Computed values

r2SCAN predicts that GaAl3P4 (P-43m) has a Ga 4s PDOS per atom integrated over occupied states of 1.0, a DOS-weighted average of E − E_VBM over occupied Ga 4s states of -6.84 eV, a Ga 4p PDOS per atom integrated over occupied states of 1.8, an Al 3p PDOS per atom integrated over occupied states of 1.7, a P 3p PDOS per atom integrated over occupied states of 3.9 and a DOS-weighted average of E − E_VBM over occupied P 3p states of -2.55 eV.
r2SCAN predicts that SnAs3 (R-3m) has a Sn 5s PDOS per atom integrated over occupied states of 1.6, a mean energy of the filled tin 5s states measured from the Fermi level of -6.92 eV, a Sn 5p PDOS per atom integrated over occupied states of 2.1, a mean energy of the filled tin 5p states measured from the Fermi level of -3.97 eV, an As 4s PDOS per atom integrated over occupied states of 1.7 and a mean energy of the filled arsenic 4s states measured from the Fermi level of -11.05 eV.
r²SCAN+rVV10 gives C16H18AuCl2NO2 (P-1) a C 2p PDOS per atom integrated over occupied states of 2.8, a DOS-weighted average of E − E_VBM over occupied C 2p states of -4.71 eV, an O 2p PDOS per atom integrated over occupied states of 4.7, a DOS-weighted average of E − E_VBM over occupied O 2p states of -3.05 eV, a Cl 3p PDOS per atom integrated over occupied states of 5.1 and a DOS-weighted average of E − E_VBM over occupied Cl 3p states of -3.01 eV.
r2SCAN gives Na3MoO4Cl (P4/nmm) a Mo 4d PDOS per atom integrated over occupied states of 3.4, a DOS-weighted average of E − E_VBM over occupied Mo 4d states of -3.05 eV, an O 2p PDOS per atom integrated over occupied states of 4.9, a DOS-weighted average of E − E_VBM over occupied O 2p states of -1.32 eV, a Cl 3p PDOS per atom integrated over occupied states of 5.8 and a DOS-weighted average of E − E_VBM over occupied Cl 3p states of -0.84 eV.
r2SCAN gives CaAu3Ga (Pa-3) an Au 5d PDOS per atom integrated over occupied states of 9.7, a mean energy of the filled gold 5d states measured from the Fermi level of -4.80 eV, a Ga 4s PDOS per atom integrated over occupied states of 1.4, a mean energy of the filled gallium 4s states measured from the Fermi level of -6.75 eV, a Ga 4p PDOS per atom integrated over occupied states of 2.6 and a mean energy of the filled gallium 4p states measured from the Fermi level of -3.66 eV.
r2SCAN gives EuSnF7 (P2_1) a Eu 5d PDOS per atom integrated over occupied states of 0.9, a DOS-weighted average of E − E_VBM over occupied Eu 5d states of -3.24 eV, a Eu 4f PDOS per atom integrated over occupied states of 6.1, a DOS-weighted average of E − E_VBM over occupied Eu 4f states of -0.57 eV, a Sn 5s PDOS per atom integrated over occupied states of 0.5 and a DOS-weighted average of E − E_VBM over occupied Sn 5s states of -6.67 eV.
r²SCAN+rVV10 predicts that C18H17ClFNOS (P2_1) has a C 2p PDOS per atom integrated over occupied states of 2.8, a DOS-weighted average of E − E_VBM over occupied C 2p states of -5.45 eV, a H 1s PDOS per atom integrated over occupied states of 0.7, a DOS-weighted average of E − E_VBM over occupied H 1s states of -6.12 eV, an O 2p PDOS per atom integrated over occupied states of 4.6 and a DOS-weighted average of E − E_VBM over occupied O 2p states of -4.46 eV.
r²SCAN+rVV10 gives LaPTe (Pnma) a La 5d PDOS per atom integrated over occupied states of 2.1, a La 4f PDOS per atom integrated over occupied states of 0.2, a mean energy of the filled lanthanum 4f states measured from the Fermi level of -1.68 eV, a P 3p PDOS per atom integrated over occupied states of 3.4, a mean energy of the filled phosphorus 3p states measured from the Fermi level of -2.74 eV and a Te 5s PDOS per atom integrated over occupied states of 1.6.
r2SCAN predicts that Au2PdSn (I-4m2) has an Au 5d PDOS per atom integrated over occupied states of 9.7, a mean energy of the filled gold 5d states measured from the Fermi level of -4.75 eV, a Pd 4d PDOS per atom integrated over occupied states of 9.4, a mean energy of the filled palladium 4d states measured from the Fermi level of -2.67 eV, a Sn 5s PDOS per atom integrated over occupied states of 1.6 and a mean energy of the filled tin 5s states measured from the Fermi level of -7.60 eV.
r2SCAN predicts that ScHfFe2 (Fm-3m) has a Sc 3d PDOS per atom integrated over occupied states of 2.0, a mean energy of the filled scandium 3d states measured from the Fermi level of -1.78 eV, a Hf 5d PDOS per atom integrated over occupied states of 3.3, a mean energy of the filled hafnium 5d states measured from the Fermi level of -1.90 eV, a Fe 3d PDOS per atom integrated over occupied states of 6.9 and a mean energy of the filled iron 3d states measured from the Fermi level of -1.76 eV.
r2SCAN predicts that LaOs2Si2 (I4/mmm) has a Si 3p PDOS per atom integrated over occupied states of 2.8 and a mean energy of the filled silicon 3p states measured from the Fermi level of -3.79 eV.
r²SCAN+U+rVV10 gives C4H12Co2N2O8P2 (P-1) a C 2p PDOS per atom integrated over occupied states of 2.8, a DOS-weighted average of E − E_VBM over occupied C 2p states of -5.76 eV, a P 3p PDOS per atom integrated over occupied states of 1.1, a DOS-weighted average of E − E_VBM over occupied P 3p states of -5.47 eV, an O 2p PDOS per atom integrated over occupied states of 5.1 and a DOS-weighted average of E − E_VBM over occupied O 2p states of -3.32 eV.
r2SCAN gives Ba2MgTe3O12 (R-3m) an O 2p PDOS per atom integrated over occupied states of 5.1 and a DOS-weighted average of E − E_VBM over occupied O 2p states of -2.42 eV.
r2SCAN predicts that Ga3Sn5F19 (I4cm) has a Sn 5p PDOS per atom integrated over occupied states of 0.7, a DOS-weighted average of E − E_VBM over occupied Sn 5p states of -4.00 eV, a F 2p PDOS per atom integrated over occupied states of 5.6 and a DOS-weighted average of E − E_VBM over occupied F 2p states of -4.15 eV.
r²SCAN+rVV10 gives CsErGeSe3 (P2_1/m) a Cs 5p PDOS per atom integrated over occupied states of 6.0, a DOS-weighted average of E − E_VBM over occupied Cs 5p states of -8.63 eV, an Er 5d PDOS per atom integrated over occupied states of 1.8, a Ge 4s PDOS per atom integrated over occupied states of 1.7, a DOS-weighted average of E − E_VBM over occupied Ge 4s states of -7.24 eV and a Ge 4p PDOS per atom integrated over occupied states of 2.2.
r2SCAN predicts that Ca8Cu2Al (C2/m) has a Cu 3d PDOS per atom integrated over occupied states of 9.9, a mean energy of the filled copper 3d states measured from the Fermi level of -2.97 eV, an Al 3p PDOS per atom integrated over occupied states of 3.7 and a mean energy of the filled aluminum 3p states measured from the Fermi level of -1.11 eV.
r²SCAN+rVV10 gives KUBr6 (Cc) a K 3p PDOS per atom integrated over occupied states of 6.0, a DOS-weighted average of E − E_VBM over occupied K 3p states of -12.44 eV, a U 6d PDOS per atom integrated over occupied states of 2.5, a U 5f PDOS per atom integrated over occupied states of 2.8, a DOS-weighted average of E − E_VBM over occupied U 5f states of -0.89 eV and a Br 4p PDOS per atom integrated over occupied states of 5.2.
r²SCAN+U predicts that LiFeInF6 (P4_2nm) has a Fe 3d PDOS per atom integrated over occupied states of 6.1, a DOS-weighted average of E − E_VBM over occupied Fe 3d states of -3.23 eV, an In 5s PDOS per atom integrated over occupied states of 0.4, a DOS-weighted average of E − E_VBM over occupied In 5s states of -7.72 eV, an In 5p PDOS per atom integrated over occupied states of 0.5 and a DOS-weighted average of E − E_VBM over occupied In 5p states of -6.14 eV.
r2SCAN gives La2Zn5Al3 (Ibam) an Al 3p PDOS per atom integrated over occupied states of 2.9 and a mean energy of the filled aluminum 3p states measured from the Fermi level of -2.48 eV.
r2SCAN gives HfFeGe (Pnma) a Hf 5d PDOS per atom integrated over occupied states of 3.2, a mean energy of the filled hafnium 5d states measured from the Fermi level of -2.74 eV, a Fe 3d PDOS per atom integrated over occupied states of 6.8, a mean energy of the filled iron 3d states measured from the Fermi level of -2.68 eV, a Ge 4s PDOS per atom integrated over occupied states of 1.3 and a mean energy of the filled germanium 4s states measured from the Fermi level of -9.82 eV.
r2SCAN predicts that CaRh2Ga2 (P4/mbm) has a Rh 4d PDOS per atom integrated over occupied states of 8.5, a mean energy of the filled rhodium 4d states measured from the Fermi level of -2.55 eV, a Ga 4s PDOS per atom integrated over occupied states of 1.1, a mean energy of the filled gallium 4s states measured from the Fermi level of -7.27 eV, a Ga 4p PDOS per atom integrated over occupied states of 2.2 and a mean energy of the filled gallium 4p states measured from the Fermi level of -3.64 eV.
r²SCAN+rVV10 gives RbAg2AuSe2 (Pnnm) a Rb 4p PDOS per atom integrated over occupied states of 6.0, a DOS-weighted average of E − E_VBM over occupied Rb 4p states of -11.12 eV, an Ag 4d PDOS per atom integrated over occupied states of 9.8, a DOS-weighted average of E − E_VBM over occupied Ag 4d states of -4.12 eV, an Au 5d PDOS per atom integrated over occupied states of 9.6 and a DOS-weighted average of E − E_VBM over occupied Au 5d states of -4.09 eV.
r2SCAN gives BaRu3O12 (R3c) a Ba 5p PDOS per atom integrated over occupied states of 5.9, a mean energy of the filled barium 5p states measured from the Fermi level of -12.17 eV, a Ru 4d PDOS per atom integrated over occupied states of 5.1, a mean energy of the filled ruthenium 4d states measured from the Fermi level of -7.16 eV, an O 2p PDOS per atom integrated over occupied states of 4.6 and a mean energy of the filled oxygen 2p states measured from the Fermi level of -4.27 eV.
r2SCAN gives GaAm2SbO7 (Imma) an Am 5f PDOS per atom integrated over occupied states of 6.3, a DOS-weighted average of E − E_VBM over occupied Am 5f states of -1.04 eV, a Sb 5s PDOS per atom integrated over occupied states of 0.7, a DOS-weighted average of E − E_VBM over occupied Sb 5s states of -10.13 eV, a Sb 5p PDOS per atom integrated over occupied states of 1.1 and a DOS-weighted average of E − E_VBM over occupied Sb 5p states of -6.95 eV.
r2SCAN predicts that Li6O(AsO4)Br (F-43m) has an As 4s PDOS per atom integrated over occupied states of 0.5, a DOS-weighted average of E − E_VBM over occupied As 4s states of -8.35 eV, an As 4p PDOS per atom integrated over occupied states of 1.2, a DOS-weighted average of E − E_VBM over occupied As 4p states of -4.93 eV, an O 2p PDOS per atom integrated over occupied states of 5.2 and a DOS-weighted average of E − E_VBM over occupied O 2p states of -2.19 eV.
r2SCAN predicts that Ti2Co3Ga (P-3m1) has a Ti 3d PDOS per atom integrated over occupied states of 2.9, a mean energy of the filled titanium 3d states measured from the Fermi level of -2.36 eV, a Co 3d PDOS per atom integrated over occupied states of 7.9, a mean energy of the filled cobalt 3d states measured from the Fermi level of -2.18 eV, a Ga 4s PDOS per atom integrated over occupied states of 1.2 and a mean energy of the filled gallium 4s states measured from the Fermi level of -7.55 eV.
r2SCAN gives BaB5O7F3 (Cmc21) a F 2p PDOS per atom integrated over occupied states of 5.6 and a DOS-weighted average of E − E_VBM over occupied F 2p states of -3.26 eV.
r2SCAN gives K2Ba(NO2)4 (C2/m) a K 3p PDOS per atom integrated over occupied states of 6.0, a DOS-weighted average of E − E_VBM over occupied K 3p states of -12.44 eV, a Ba 5p PDOS per atom integrated over occupied states of 6.0, a DOS-weighted average of E − E_VBM over occupied Ba 5p states of -10.95 eV, a N 2p PDOS per atom integrated over occupied states of 2.6 and a DOS-weighted average of E − E_VBM over occupied N 2p states of -6.18 eV.
r²SCAN+rVV10 predicts that C13H14N2O3S (P-1) has a N 2p PDOS per atom integrated over occupied states of 3.6, a DOS-weighted average of E − E_VBM over occupied N 2p states of -5.89 eV, a S 3p PDOS per atom integrated over occupied states of 4.4 and a DOS-weighted average of E − E_VBM over occupied S 3p states of -1.18 eV.
r²SCAN+rVV10 gives Hg2Tl6Se2S (C2/m) a Hg 5d PDOS per atom integrated over occupied states of 9.9, a DOS-weighted average of E − E_VBM over occupied Hg 5d states of -7.08 eV, a Tl 6s PDOS per atom integrated over occupied states of 1.8, a DOS-weighted average of E − E_VBM over occupied Tl 6s states of -5.21 eV, a Tl 6p PDOS per atom integrated over occupied states of 1.3 and a Se 4p PDOS per atom integrated over occupied states of 4.5.
r2SCAN predicts that RuAgZn2 (P4/mmm) has a Ru 4d PDOS per atom integrated over occupied states of 8.0, a mean energy of the filled ruthenium 4d states measured from the Fermi level of -1.65 eV, an Ag 4d PDOS per atom integrated over occupied states of 9.8, a mean energy of the filled silver 4d states measured from the Fermi level of -5.40 eV, a Zn 3d PDOS per atom integrated over occupied states of 10 and a mean energy of the filled zinc 3d states measured from the Fermi level of -7.22 eV.
r2SCAN predicts that SrPbTi2O6 (Amm2) has an O 2p PDOS per atom integrated over occupied states of 5.0 and a DOS-weighted average of E − E_VBM over occupied O 2p states of -2.76 eV.